InAl3P2As2 in R3m; PBEsol+D3(BJ); volume of the unit cell (hexagonal axes, 24 atoms) 534.5 Å³
rhombohedral magnesium aluminum oxide Mg3Al2O6 in R3m, No. 160; r2SCAN; volume of the unit cell (hexagonal axes) 343.2 Å³; number of formula units Z 3
orthorhombic zirconium titanium carbide ZrTiC2 in Pmmn, No. 59; PET-OMAD-S (machine-learned potential); volume of the unit cell 90.74 Å³; number of formula units Z 2
trigonal chromium oxide Cr6O in P-31m, No. 162; r2SCAN+rVV10; volume of the unit cell 74.73 Å³; number of atoms in the cell 7; volume per atom 10.68 Å³
cubic SnC2N4 in Pn-3m, No. 224; WC; volume of the unit cell 402.6 Å³; number of atoms in the cell 14; volume per atom 28.76 Å³
Sr2HfZrO6 in P4/mmm; PBEsol; volume of the unit cell 139.7 Å³; number of formula units Z 1
tetragonal Hf3VCN3 in I4mm, No. 107; PET-OMat-S (machine-learned potential); volume of the unit cell (16 atoms) 182.1 Å³
tetragonal rubidium indium bromide Rb2InBr5 in I4mm, No. 107; r2SCAN+rVV10; volume of the unit cell (16 atoms) 603.5 Å³
orthorhombic intermetallic Co6Sn5Al in Cmmm, No. 65; PBEsol; volume of the unit cell 344.2 Å³; number of formula units Z 2
PtS2 in Pnnm; r2SCAN; volume of the unit cell (Z = 2) 108.0 Å³
orthorhombic aluminum ruthenium oxide Al2RuO6 in Pbcn, No. 60; r2SCAN; volume of the unit cell (Z = 8) 673.2 Å³; volume per atom 9.350 Å³
rhombohedral Ge5Si3 in R3m, No. 160; HISS; volume of the unit cell (hexagonal axes) 512.8 Å³; number of atoms in the cell 24; volume per atom 21.37 Å³
tetragonal Ag3PO4 in I-42m, No. 121; HSE06; volume of the unit cell (Z = 2) 233.8 Å³; volume per atom 14.62 Å³
monoclinic In2Ga3B3N8 in Pm, No. 6; r2SCAN; volume of the unit cell 162.4 Å³; number of atoms in the cell 16; volume per atom 10.15 Å³
rhombohedral TaZrCN in R3m, No. 160; HSE06; volume of the unit cell (hexagonal axes, Z = 3) 138.1 Å³
monoclinic SrHS(OH) in P2_1/m, No. 11; r2SCAN+rVV10; volume of the unit cell (10 atoms) 159.9 Å³
tetragonal yttrium iron germanide YFe2Ge2 in I4/mmm, No. 139; PBEsol; volume of the unit cell (Z = 2) 154.8 Å³
tetragonal magnesium lanthanum rhodium silicide MgLaRhSi2 in I-4m2, No. 119; r2SCAN; volume of the unit cell (Z = 2) 188.5 Å³
monoclinic Ru2As3Bi in Pm, No. 6; r2SCAN; volume of the unit cell (Z = 1) 112.0 Å³
orthorhombic CdSnPAs in I2_12_12_1, No. 24; HSE06; volume of the unit cell 430.2 Å³; number of formula units Z 4; volume per atom 26.89 Å³
tetragonal MgCdGe2P4 in I-4, No. 82; r2SCAN+SOC; volume of the unit cell 355.7 Å³; number of formula units Z 2; volume per atom 22.23 Å³
orthorhombic intermetallic HfTaGa in Ima2, No. 46; HSE06; volume of the unit cell 217.4 Å³; number of formula units Z 4
3R-CaGe2 in R-3m, No. 166; MACE-MPA-0 (machine-learned potential); volume of the unit cell (hexagonal axes, 9 atoms) 216.4 Å³; volume per atom 24.05 Å³
Au5AgP in P4/mmm; PBEsol; volume of the unit cell (Z = 1) 122.7 Å³